WLi6P4 (P6_3mc) | r2SCAN | field gradient Vzz (W) 0.054 ×10²¹ V/m² | field gradient's asymmetry (W) 0.00
LaScOTe2 (P4/nmm) | r2SCAN | reflectance at 589 nm 34.13 % | refractive index at 589 nm 3.552 | extinction coefficient at 589 nm 0.923 | refractive index at 193 nm 1.863 | extinction coefficient at 193 nm 1.632
Rb2PaF7 (C2/c) | DD-RSH-CAM with spin-orbit coupling | calculated excess of the least direct gap over the band gap by DD-RSH-CAM 0.00 eV
Na2Ni(SeO4)2·2H2O (P-1), at a temperature of 300 K | r2SCAN+U | lattice thermal conductivity (a) 2.8 W/(m K) | lattice thermal conductivity (b) 2.1 W/(m K) | lattice thermal conductivity (c) 1.5 W/(m K)
CoMn4V5 (P4/mmm) | r2SCAN | site moments (Co) 1.21 μB
Mg13GeO12 (P4/nmm) | r2SCAN | least plasma energy over polarisations 0.01 eV | ratio of the second-greatest to the greatest of the three principal plasma energies 1 | share of sunlight that a flat surface absorbs 56 % | transmittance of daylight through a film 200 nm thick 2 % | plasmonic quality −ε1/ε2 at 555 nm 0.00 | reflectance at 555 nm 29 %
Fe2CuGe2 (Pmma) | r2SCAN | gain of a spin spiral over the lowest collinear order 0.0 meV per magnetic atom | twist of the spin spiral 0 ° per nm | angle from collinear of the spiral's nearest spins that turn 0.00 ° | share of a twist's cost that competing couplings take away 5 %
SnGa3Ba2 (Pmm2) | r2SCAN | plasma frequency 2.48 eV | rms Fermi velocity 4.18 ×10⁵ m/s | resistivity times mean free path 34.2 ×10⁻¹⁶ Ω m² | lowest plasma frequency 2.33 eV | highest plasma frequency 2.66 eV | resistivity times mean free path along best axis 30.9 ×10⁻¹⁶ Ω m²
CuBa2O2F (R-3m) | HSE06 | energy of formation -2.47 eV/atom
Au3Cs (R-3m) | r2SCAN, for the best-conducting or the mean polarisation (remark: above a zero of ε1 at 4.59 eV that is too damped to count) | energy of the lowest plasmon for the best-conducting or the mean polarisation 5.94 eV
NiPt2Co (P4/mmm) | HSE06 | calculated band gap 0.00 eV
double perovskite calcium orthotellurate | HSE06 | calculated least direct gap 5.82 eV | calculated band gap with spin-orbit coupling 5.54 eV | density 4.40 g/cm³ | energy above competing phases 16 meV/atom